Simulation summary

According to r²SCAN, TaNb2B4 (Immm) has a reflectance at 450 nm of 48 %, a reflectance at 550 nm of 50 %, a reflectance at 633 nm of 53 % and a reflectance at 650 nm of 53 %.
According to r²SCAN, B2NbTa (Amm2) has a reflectance at 450 nm of 43 %, a reflectance at 550 nm of 53 %, a reflectance at 633 nm of 56 % and a reflectance at 650 nm of 56 %.
According to r²SCAN, Hf2P3Y (Immm) has a reflectance at 450 nm of 34 %, a reflectance at 550 nm of 31 %, a reflectance at 633 nm of 30 % and a reflectance at 650 nm of 30 %.
At the r²SCAN level, Ag3Ba4Mg (Pmm2) shows a reflectance at 450 nm of 46 %, a reflectance at 550 nm of 55 %, a reflectance at 633 nm of 61 % and a reflectance at 650 nm of 62 %.
According to r²SCAN, Sc3Rh4P4 (Immm) has a reflectance at 450 nm of 49 %, a reflectance at 550 nm of 49 %, a reflectance at 633 nm of 46 % and a reflectance at 650 nm of 45 %.
At the r²SCAN level, Ag6Mg8Sn (R-3) shows a reflectance at 450 nm of 66 %, a reflectance at 550 nm of 65 %, a reflectance at 633 nm of 68 % and a reflectance at 650 nm of 68 %.
According to r²SCAN, CaMgPtIn (Cmc21) has a reflectance at 450 nm of 50 %, a reflectance at 550 nm of 48 %, a reflectance at 633 nm of 63 % and a reflectance at 650 nm of 64 %.
At the r2SCAN+rVV10 level, NaCl-type AsPr shows a reflectance at 450 nm of 35 %, a reflectance at 550 nm of 33 %, a reflectance at 633 nm of 35 % and a reflectance at 650 nm of 35 %.
At the r²SCAN level, Ca2PdP2 (C2/m) shows a reflectance at 450 nm of 39 %, a reflectance at 550 nm of 36 %, a reflectance at 633 nm of 35 % and a reflectance at 650 nm of 35 %.
According to r²SCAN, Hf2Pd9Y (P4/mmm) has a reflectance at 450 nm of 63 %, a reflectance at 550 nm of 60 %, a reflectance at 633 nm of 56 % and a reflectance at 650 nm of 55 %.
According to r²SCAN, Ca3Pd3Pt (Cmcm) has a reflectance at 450 nm of 47 %, a reflectance at 550 nm of 49 %, a reflectance at 633 nm of 51 % and a reflectance at 650 nm of 51 %.
According to r²SCAN, Pt2SnY (P63/mmc) has a reflectance at 450 nm of 34 %, a reflectance at 550 nm of 40 %, a reflectance at 633 nm of 53 % and a reflectance at 650 nm of 54 %.